formula	space group	functional	remark	net moment [μB/formula unit]
LaPt2Al3	C2/m	DFT (r2SCAN)	-	0.00
MoRu	Pm-3m, #221	HSE12	another spin order may be lower	1.60